Compound	Symmetry	Theory	Result
Zr3GeN	Cmcm	DFT-r2SCAN	principal EFG component Vzz at the Ge site -2.04 ×10²¹ V/m²; EFG asymmetry parameter η at the Ge site 0.68; absolute value of the nuclear quadrupole coupling constant of germanium 9.65 MHz; highest nuclear quadrupole resonance frequency of germanium 1.55 MHz; principal EFG component Vzz at the N site -1.19 ×10²¹ V/m²; EFG asymmetry parameter η at the N site 0.97
AuRhY2	Amm2	DFT-r2SCAN	principal EFG component Vzz at the Rh site -5.32 ×10²¹ V/m²; EFG asymmetry parameter η at the Rh site 0.23
Ba3MnN3	P6_3/m	DFT-r2SCAN	principal EFG component Vzz at the Ba site 8.22 ×10²¹ V/m²; EFG asymmetry parameter η at the Ba site 0.06; absolute value of the nuclear quadrupole coupling constant of barium 46.9 MHz; highest nuclear quadrupole resonance frequency of barium 23.5 MHz; principal EFG component Vzz at the Mn site 4.73 ×10²¹ V/m²; EFG asymmetry parameter η at the Mn site 0.00
AgSeTeY	P2_1	r2SCAN+rVV10	principal EFG component Vzz at the Ag site 5.12 ×10²¹ V/m²; EFG asymmetry parameter η at the Ag site 0.21; principal EFG component Vzz at the Y site 1.43 ×10²¹ V/m²; EFG asymmetry parameter η at the Y site 0.41; principal EFG component Vzz at the Te site 11.7 ×10²¹ V/m²; EFG asymmetry parameter η at the Te site 0.79
Cu2O3	Fdd2	DFT-r2SCAN	principal EFG component Vzz at the Cu site -13.0 ×10²¹ V/m²; EFG asymmetry parameter η at the Cu site 0.11; absolute value of the nuclear quadrupole coupling constant of copper 69.0 MHz; highest nuclear quadrupole resonance frequency of copper 34.6 MHz
MoNi2Rh6	C2/m	DFT-r2SCAN	principal EFG component Vzz at the Mo site 0.52 ×10²¹ V/m²; EFG asymmetry parameter η at the Mo site 0.69; absolute value of the nuclear quadrupole coupling constant of molybdenum 0.278 MHz; highest nuclear quadrupole resonance frequency of molybdenum 0.077 MHz; principal EFG component Vzz at the Ni site 0.30 ×10²¹ V/m²; EFG asymmetry parameter η at the Ni site 0.93
Mg4Pt7Si6	Im-3m	DFT-r2SCAN	principal EFG component Vzz at the Mg site 3.12 ×10²¹ V/m²; EFG asymmetry parameter η at the Mg site 0.00; absolute value of the nuclear quadrupole coupling constant of magnesium 15.0 MHz; highest nuclear quadrupole resonance frequency of magnesium 4.51 MHz; principal EFG component Vzz at the Si site -0.50 ×10²¹ V/m²; EFG asymmetry parameter η at the Si site 0.00
Fe6TiV5	Cmmm	DFT-r2SCAN	principal EFG component Vzz at the Ti site 0.08 ×10²¹ V/m²; EFG asymmetry parameter η at the Ti site 0.74; absolute value of the nuclear quadrupole coupling constant of titanium 0.493 MHz; highest nuclear quadrupole resonance frequency of titanium 0.100 MHz
PdRh	R-3m	DFT-r2SCAN	principal EFG component Vzz at the Rh site 1.76 ×10²¹ V/m²; EFG asymmetry parameter η at the Rh site 0.00; principal EFG component Vzz at the Pd site 2.47 ×10²¹ V/m²; EFG asymmetry parameter η at the Pd site 0.00; absolute value of the nuclear quadrupole coupling constant of palladium 39.4 MHz; highest nuclear quadrupole resonance frequency of palladium 11.8 MHz
Y2FeO5	Pnma	r2SCAN+U	principal EFG component Vzz at the Fe site 5.12 ×10²¹ V/m²; EFG asymmetry parameter η at the Fe site 0.91
Ca2InPt4Zn3	P-4m2	DFT-r2SCAN	principal EFG component Vzz at the Ca site 1.01 ×10²¹ V/m²; EFG asymmetry parameter η at the Ca site 0.20; absolute value of the nuclear quadrupole coupling constant of calcium 0.995 MHz; highest nuclear quadrupole resonance frequency of calcium 0.212 MHz; principal EFG component Vzz at the In site -1.29 ×10²¹ V/m²; EFG asymmetry parameter η at the In site 0.00
tetragonal FeMoO6Sr2	I4/m	r2SCAN+U	principal EFG component Vzz at the Mo site 6.60 ×10²¹ V/m²; EFG asymmetry parameter η at the Mo site 0.00; absolute value of the nuclear quadrupole coupling constant of molybdenum 3.51 MHz; highest nuclear quadrupole resonance frequency of molybdenum 1.05 MHz
CeCuFrS3	Cmcm	r2SCAN+rVV10	principal EFG component Vzz at the Fr site 17.4 ×10²¹ V/m²; EFG asymmetry parameter η at the Fr site 0.86; principal EFG component Vzz at the Ce site 6.57 ×10²¹ V/m²; EFG asymmetry parameter η at the Ce site 0.48; principal EFG component Vzz at the Cu site 0.50 ×10²¹ V/m²; EFG asymmetry parameter η at the Cu site 0.90
AcO4SrV	I4mm	r2SCAN+U	principal EFG component Vzz at the Sr site -3.13 ×10²¹ V/m²; EFG asymmetry parameter η at the Sr site 0.00; absolute value of the nuclear quadrupole coupling constant of strontium 23.1 MHz; highest nuclear quadrupole resonance frequency of strontium 3.85 MHz; principal EFG component Vzz at the Ac site -24.2 ×10²¹ V/m²; EFG asymmetry parameter η at the Ac site 0.00
ZnIn2Cl2F2	C2/m	r2SCAN+rVV10	principal EFG component Vzz at the F site 3.47 ×10²¹ V/m²; EFG asymmetry parameter η at the F site 0.45
LiMg4O12V3	I-42d	DFT-r2SCAN	principal EFG component Vzz at the Li site 0.086 ×10²¹ V/m²; EFG asymmetry parameter η at the Li site 0.00; absolute value of the nuclear quadrupole coupling constant of lithium 0.084 MHz; highest nuclear quadrupole resonance frequency of lithium 0.042 MHz
RbNaZnS2	C2/c	r2SCAN+rVV10	principal EFG component Vzz at the Rb site 4.08 ×10²¹ V/m²; EFG asymmetry parameter η at the Rb site 0.29; absolute value of the nuclear quadrupole coupling constant of rubidium 13.2 MHz; highest nuclear quadrupole resonance frequency of rubidium 6.67 MHz; principal EFG component Vzz at the Na site 1.06 ×10²¹ V/m²; EFG asymmetry parameter η at the Na site 0.14
O9W2Y2	Pbcn	DFT-r2SCAN	principal EFG component Vzz at the Y site 10.2 ×10²¹ V/m²; EFG asymmetry parameter η at the Y site 0.17; principal EFG component Vzz at the W site -38.4 ×10²¹ V/m²; EFG asymmetry parameter η at the W site 0.46
Mg2AgAu4Sn	R-3m	DFT-r2SCAN	principal EFG component Vzz at the Mg site 0.36 ×10²¹ V/m²; EFG asymmetry parameter η at the Mg site 0.00; absolute value of the nuclear quadrupole coupling constant of magnesium 1.72 MHz; highest nuclear quadrupole resonance frequency of magnesium 0.515 MHz; principal EFG component Vzz at the Ag site -1.06 ×10²¹ V/m²; EFG asymmetry parameter η at the Ag site 0.00
RhBO3	R-3c	DFT-r2SCAN	principal EFG component Vzz at the Rh site -0.54 ×10²¹ V/m²; EFG asymmetry parameter η at the Rh site 0.00; principal EFG component Vzz at the B site 2.62 ×10²¹ V/m²; EFG asymmetry parameter η at the B site 0.00; absolute value of the nuclear quadrupole coupling constant of boron 2.57 MHz; highest nuclear quadrupole resonance frequency of boron 1.29 MHz
ZnIn2Bi	R3m	r2SCAN+rVV10	principal EFG component Vzz at the Zn site 1.86 ×10²¹ V/m²; EFG asymmetry parameter η at the Zn site 0.00; absolute value of the nuclear quadrupole coupling constant of zinc 5.49 MHz; highest nuclear quadrupole resonance frequency of zinc 1.65 MHz; principal EFG component Vzz at the Bi site 14.5 ×10²¹ V/m²; EFG asymmetry parameter η at the Bi site 0.00
BiLa5S4	I4/mmm	r2SCAN+rVV10	principal EFG component Vzz at the Bi site 11.5 ×10²¹ V/m²; EFG asymmetry parameter η at the Bi site 0.00; absolute value of the nuclear quadrupole coupling constant of bismuth 117 MHz; highest nuclear quadrupole resonance frequency of bismuth 19.5 MHz
AgBiC2O6	C2/c	DFT-r2SCAN	principal EFG component Vzz at the Ag site -15.7 ×10²¹ V/m²; EFG asymmetry parameter η at the Ag site 0.38; principal EFG component Vzz at the Bi site 2.77 ×10²¹ V/m²; EFG asymmetry parameter η at the Bi site 0.46; absolute value of the nuclear quadrupole coupling constant of bismuth 28.3 MHz; highest nuclear quadrupole resonance frequency of bismuth 4.63 MHz
Ti3WMn2	P4/mmm	DFT-r2SCAN	principal EFG component Vzz at the W site 12.0 ×10²¹ V/m²; EFG asymmetry parameter η at the W site 0.00; principal EFG component Vzz at the Mn site -1.21 ×10²¹ V/m²; EFG asymmetry parameter η at the Mn site 0.00; absolute value of the nuclear quadrupole coupling constant of manganese 9.66 MHz; highest nuclear quadrupole resonance frequency of manganese 2.90 MHz